Pb4CdTe5 [C2/m, monoclinic], at 1.5 GPa by DFT-HSE06 => largest Cd–ligand distance in the first coordination shell 3.090 Å, dilatation ΔV/V -3.159 %